Q: What does M08-HX give for P$_\text{S}$ (next to 2 Cu and 1 V) in VCu$_{2}$RbS$_{4}$ (No. 40) (substituted fraction x = 1/16)?
A: The computed gap between filled and empty levels is 3.069 eV and the net spin moment of the cell is 1 μB.

Task: estimate the DD-r²SCANH result for neutral N$_\text{i}$ in ordered Sc$_{0.5}$In$_{0.5}$N (No. 15) (simulation box of 32 atoms).
Answer: computed gap between filled and empty levels 1.042 eV, net spin moment of the cell 1 μB and largest spin moment on one atom 0.208 μB

Q: What does HSE give for W$_\text{Ta}$ (site 2 of 3) in V$_{2}$Nb$_{2}$Ta$_{3}$N$_{7}$ (No. 156) (8.33% W doping)?
A: The computed gap between filled and empty levels is 0.000 eV.

Q: What does DFT-LDA give for neutral P$_\text{i}$ in K$_{2}$P$_{3}$ (No. 69) (simulation box of 30 atoms)?
A: The computed gap between filled and empty levels is 0.000 eV.

Task: estimate the LC-ωPBE result for neutral V$_\text{Y}$ in HfY$_{2}$O$_{5}$ (No. 15) (simulation box of 32 atoms).
Answer: computed gap between filled and empty levels 7.486 eV, net spin moment of the cell 3 μB and largest spin moment on one atom 0.869 μB

Task: estimate the HSE result for Ge$_\text{P}$ (site 1 of 5) in ordered Ta$_{0.375}$Nb$_{0.625}$P (No. 1) (substituted fraction x = 1/16).
Answer: computed gap between filled and empty levels 0.000 eV

Task: estimate the rev-vdW-DF2 result for neutral Ga$_\text{As}$ in Ga$_{4}$N$_{3}$As (No. 6) (simulation box of 32 atoms).
Answer: computed gap between filled and empty levels 0.129 eV

Task: estimate the GGA-PBEsol result for neutral V$_\text{Na}$ (16-fold site) in Sn$_{3}$AuNa$_{2}$ (No. 194) (simulation box of 24 atoms).
Answer: computed gap between filled and empty levels 0.000 eV

Q: What does r²SCAN give for As$_\text{O}$ (site 4 of 4) in VBa$_{2}$O$_{4}$ (No. 14) (substituted fraction x = 1/16)?
A: The computed gap between filled and empty levels is 0.403 eV.

Task: estimate the HSE result for Al$_\text{Ga}$ in Ga$_{2}$V$_{3}$C (No. 213) (substituted fraction x = 1/8).
Answer: computed gap between filled and empty levels 0.000 eV

Task: estimate the DD-RSH-CAM result for Ca$_\text{Sc}$ in BiScSr$_{2}$O$_{6}$ (No. 14) (substituted fraction x = 1/4).
Answer: computed gap between filled and empty levels 0.000 eV, net spin moment of the cell 1 μB and largest spin moment on one atom 0.166 μB

Task: estimate the HLE16 result for I substituting for Se in a sheet of VSe2 (7.14% I).
Answer: computed gap between filled and empty levels 0.000 eV

Task: estimate the r²SCAN result for Zr substituting for Sc (site 1 of 3) in ScAlN2 (P4mm) (1 in 12).
Answer: computed gap between filled and empty levels 0.000 eV

Task: estimate the WC result for AgScTe$_{2}$ (No. 10).
Answer: computed gap between filled and empty levels 0.131 eV

Q: What does HSE06+D3(BJ) give for SbBrCl3 (P1)?
A: The computed gap between filled and empty levels is 2.394 eV.

Task: estimate the HSE result for a vanadium-on-Cd substitution (site 1 of 3) in Cd$_{5}$MgTe$_{6}$ (No. 146) (substituted fraction x = 1/10).
Answer: computed gap between filled and empty levels 1.122 eV, net spin moment of the cell 3 μB and largest spin moment on one atom 2.623 μB